Calculated properties

Hg3O2Cl2 [P21/c], electrons
functional: r2SCAN with spin–orbit coupling
remark: The undoped crystal's own electrons and holes change the coefficient by 10 μV/K or more up to 10¹⁸ per cm³ at 600 K and up to 10¹⁹ at 900 K, and the second set's often at heavier doping and lower temperature too. Those values hang on the gap, and on giving electrons and holes the same relaxation time. r2SCAN usually makes a gap too narrow. HSE06 gives these bands a gap of 1.29 eV
maximum power factor per unit relaxation time (PF/τ) at 300 K: 2.4 ×10¹⁰ W/(m K² s)
maximum power factor per unit relaxation time (PF/τ) at 600 K: 6.4 ×10¹⁰ W/(m K² s)
maximum power factor per unit relaxation time (PF/τ) at 900 K: 11 ×10¹⁰ W/(m K² s)

Ti6C2O3N [C2/m, no. 12]
functional: DFT-r2SCAN
bulk modulus K: 243 GPa

Be2Sm2GeO7 [P-421m, no. 113]
functional: DFT-r2SCAN
hydrostatic bulk modulus: 163 GPa

W2CoLa2Sr2O12 [R-3m, no. 166]
functional: r2SCAN+U
m_h* (ab plane): 2.4 m0

Ir2PbO6 [P-31m, no. 162]
functional: DFT-r2SCAN
formation energy from the elements: -0.92 eV atom⁻¹

Pd4Pt2Ag [R-3m]
functional: DFT-r2SCAN
avg. Im ε_inter for λ from 800 to 2500 nm: 46

Mg3Nb2O8 [Cmce], holes
functional: r2SCAN with spin–orbit coupling
remark: The holes are so heavy that they may hop rather than move in bands, which the calculation assumes
maximum power factor per unit relaxation time (PF/τ) at 300 K: 11 ×10¹⁰ W/(m K² s)
maximum power factor per unit relaxation time (PF/τ) at 600 K: 15 ×10¹⁰ W/(m K² s)
maximum power factor per unit relaxation time (PF/τ) at 900 K: 15 ×10¹⁰ W/(m K² s)

Sc6Cr2InS3 [C2/m]
functional: r2SCAN+rVV10
remark: not the ground state
magnetic moment: 0.67 Bohr magnetons per atom

YAl3O6 [C2/c]
functional: DFT-r2SCAN
average Y vibrational frequency ω_av: 189 cm-1
average Al vibrational frequency ω_av: 461 cm-1
average O vibrational frequency ω_av: 495 cm-1

LiB6C [Amm2, no. 38]
functional: DFT-HSE06
computed direct band gap: 2.34 eV

MnLa2Si2 [C2/m, no. 12]
functional: DFT-r2SCAN
shear modulus: 44.4 GPa
Young's modulus: 108 GPa
Poisson's ratio: 0.22
ρ_calc: 5.41 g/cm³
hydrostatic bulk modulus: 63.6 GPa
Ranganathan–Ostoja-Starzewski anisotropy index: 0.59

SrGe2O5 [P-1, no. 2], negative charge carriers (e⁻)
functional: r2SCAN with spin–orbit coupling
thermoelectric power at 300 K and a carrier density of 1e+18 cm⁻³: -358 μV K⁻¹
thermoelectric power at 300 K and a carrier density of 1e+19 cm⁻³: -173 μV K⁻¹
thermoelectric power at 300 K and a carrier density of 1e+20 cm⁻³: -50 μV K⁻¹

AlNiRh2 [Fm-3m, no. 225]
functional: HISS
magnetic moment: 0.61 Bohr magnetons per atom

U4C2N [R-3m, no. 166]
functional: DFT-r2SCAN
magnetic moment: 0.00 Bohr magnetons per atom

ScPO4 [P21/c, no. 14]
functional: PET-MAD-S 1.6+D3(BJ) (machine-learned potential)
lowest zone-center optical phonon frequency (negative if imaginary): 74.97 cm-1

Nb4Sr3O12 [Im-3m, no. 229], bands: r2scan, kelvin: 600
functional: r2SCAN+DMFT on the frontier bands at 600 K, paramagnetic
paramagnetic DMFT energy gap in a low-energy model of the frontier bands: 0.0 eV
mass enhancement from frontier-band DMFT: 1.2